[r2SCAN] Sr3Ge3Si (C2/m): field gradient Vzz (Si) = -2.84 ×10²¹ V/m², field gradient's asymmetry (Si) = 0.34
[r2SCAN] Sr6PaO8 (Fm-3m): field gradient Vzz (Sr) = 5.31 ×10²¹ V/m², field gradient's asymmetry (Sr) = 0.54, quadrupole coupling size (Sr) = 39.1 MHz, highest NQR line (Sr) = 6.37 MHz
[r2SCAN] ScNiSi3 (Cmmm): field gradient Vzz (Sc) = 0.93 ×10²¹ V/m², field gradient's asymmetry (Sc) = 0.29, quadrupole coupling size (Sc) = 4.92 MHz, highest NQR line (Sc) = 1.05 MHz, field gradient Vzz (Ni) = -1.79 ×10²¹ V/m², field gradient's asymmetry (Ni) = 0.09
[r2SCAN] Ag2CuS2 (Immm): field gradient Vzz (S) = -4.56 ×10²¹ V/m², field gradient's asymmetry (S) = 0.84, quadrupole coupling size (S) = 7.65 MHz, highest NQR line (S) = 4.25 MHz
[r2SCAN+rVV10] YZnInSe3 (Cmcm): field gradient Vzz (In) = 1.26 ×10²¹ V/m², field gradient's asymmetry (In) = 0.89, quadrupole coupling size (In) = 23.6 MHz, highest NQR line (In) = 3.67 MHz
[r2SCAN] La2Rh2Ag (P4/mbm): field gradient Vzz (La) = -9.37 ×10²¹ V/m², field gradient's asymmetry (La) = 0.64, quadrupole coupling size (La) = 46.7 MHz, highest NQR line (La) = 9.58 MHz, field gradient Vzz (Rh) = 10.9 ×10²¹ V/m², field gradient's asymmetry (Rh) = 0.28
[r2SCAN] NaAgZnF4 (Imma): field gradient Vzz (Zn) = -4.45 ×10²¹ V/m², field gradient's asymmetry (Zn) = 0.66, quadrupole coupling size (Zn) = 13.1 MHz, highest NQR line (Zn) = 3.68 MHz
[r2SCAN+rVV10] CsRbAg2I4 (I222): field gradient Vzz (Cs) = 3.38 ×10²¹ V/m², field gradient's asymmetry (Cs) = 0.28, quadrupole coupling size (Cs) = 0.280 MHz, highest NQR line (Cs) = 0.060 MHz, field gradient Vzz (Rb) = 1.74 ×10²¹ V/m², field gradient's asymmetry (Rb) = 0.70
[r2SCAN+rVV10] K2TlCdBr6 (P21/c): field gradient Vzz (Cd) = 1.61 ×10²¹ V/m², field gradient's asymmetry (Cd) = 0.32
[r2SCAN+rVV10] SrGdAgSe2S (Cmcm): field gradient Vzz (Ag) = 1.67 ×10²¹ V/m², field gradient's asymmetry (Ag) = 0.36, field gradient Vzz (Sr) = -1.89 ×10²¹ V/m², field gradient's asymmetry (Sr) = 0.32, quadrupole coupling size (Sr) = 13.9 MHz, highest NQR line (Sr) = 2.30 MHz
[r2SCAN] Sr2PtGa3 (P63/mmc): field gradient Vzz (Sr) = 3.76 ×10²¹ V/m², field gradient's asymmetry (Sr) = 0.00, quadrupole coupling size (Sr) = 27.8 MHz, highest NQR line (Sr) = 4.63 MHz, field gradient Vzz (Ga) = -6.37 ×10²¹ V/m², field gradient's asymmetry (Ga) = 0.07
[r2SCAN] CeCo9Ge4 (I4/mcm): field gradient Vzz (Ge) = -5.80 ×10²¹ V/m², field gradient's asymmetry (Ge) = 0.46, quadrupole coupling size (Ge) = 27.5 MHz, highest NQR line (Ge) = 4.50 MHz
[r2SCAN+rVV10] Li2CaThTe4 (P2/m): field gradient Vzz (Ca) = 0.43 ×10²¹ V/m², field gradient's asymmetry (Ca) = 0.02, quadrupole coupling size (Ca) = 0.422 MHz, highest NQR line (Ca) = 0.090 MHz, field gradient Vzz (Th) = -11.5 ×10²¹ V/m², field gradient's asymmetry (Th) = 0.34
[r2SCAN] LiTlZnSe2 (C2/m): field gradient Vzz (Li) = 0.028 ×10²¹ V/m², field gradient's asymmetry (Li) = 0.54, quadrupole coupling size (Li) = 0.027 MHz, highest NQR line (Li) = 0.014 MHz, field gradient Vzz (Tl) = 5.90 ×10²¹ V/m², field gradient's asymmetry (Tl) = 0.68
[r2SCAN+rVV10] RbAc5Te8 (I-4): field gradient Vzz (Rb) = 1.44 ×10²¹ V/m², field gradient's asymmetry (Rb) = 0.00, quadrupole coupling size (Rb) = 4.66 MHz, highest NQR line (Rb) = 2.33 MHz
[r2SCAN] DyWC2 (Pnma): field gradient Vzz (W) = 19.5 ×10²¹ V/m², field gradient's asymmetry (W) = 0.52
[r2SCAN] Hf2BiP (R3m): field gradient Vzz (Bi) = -5.09 ×10²¹ V/m², field gradient's asymmetry (Bi) = 0.00, quadrupole coupling size (Bi) = 52.0 MHz, highest NQR line (Bi) = 8.66 MHz, field gradient Vzz (P) = -0.15 ×10²¹ V/m², field gradient's asymmetry (P) = 0.00
[r2SCAN] Sc2FeAgC (P4/mmm): field gradient Vzz (Sc) = -7.76 ×10²¹ V/m², field gradient's asymmetry (Sc) = 0.22, quadrupole coupling size (Sc) = 41.3 MHz, highest NQR line (Sc) = 8.80 MHz, field gradient Vzz (Fe) = -11.3 ×10²¹ V/m², field gradient's asymmetry (Fe) = 0.00
[r2SCAN+rVV10] C17H12Br2N4O2S (P-1): field gradient Vzz (S) = 18.7 ×10²¹ V/m², field gradient's asymmetry (S) = 0.93, quadrupole coupling size (S) = 31.4 MHz, highest NQR line (S) = 17.8 MHz
[r2SCAN+rVV10] La2CoZnSb (P4/mmm): field gradient Vzz (Sb) = 1.31 ×10²¹ V/m², field gradient's asymmetry (Sb) = 0.00, quadrupole coupling size (Sb) = 17.2 MHz, highest NQR line (Sb) = 5.17 MHz
[r2SCAN+rVV10] Ni2AsS2 (P63/mmc): field gradient Vzz (Ni) = 0.45 ×10²¹ V/m², field gradient's asymmetry (Ni) = 0.00, quadrupole coupling size (Ni) = 1.78 MHz, highest NQR line (Ni) = 0.888 MHz, field gradient Vzz (As) = 11.5 ×10²¹ V/m², field gradient's asymmetry (As) = 0.00
[r2SCAN] Mg2HfPd9 (P4/mmm): field gradient Vzz (Mg) = 0.12 ×10²¹ V/m², field gradient's asymmetry (Mg) = 0.00, quadrupole coupling size (Mg) = 0.584 MHz, highest NQR line (Mg) = 0.175 MHz, field gradient Vzz (Hf) = -1.63 ×10²¹ V/m², field gradient's asymmetry (Hf) = 0.00
[r2SCAN] K2NaIrF6 (Fm-3m): field gradient Vzz (K) = 0.00 ×10²¹ V/m², field gradient Vzz (Na) = 0.00 ×10²¹ V/m², field gradient Vzz (Ir) = 0.00 ×10²¹ V/m², field gradient Vzz (F) = 14.3 ×10²¹ V/m², field gradient's asymmetry (F) = 0.00
[r2SCAN+rVV10] KBaInSb2 (C2/m): field gradient Vzz (K) = -2.04 ×10²¹ V/m², field gradient's asymmetry (K) = 0.39, quadrupole coupling size (K) = 2.97 MHz, highest NQR line (K) = 1.52 MHz, field gradient Vzz (Ba) = 9.98 ×10²¹ V/m², field gradient's asymmetry (Ba) = 0.19